Q: What does DFT-LDA give for ZrRhPtPd in Pmmm?
A: The cell volume V is 60.71 Å³ and the number of formula units Z is 1.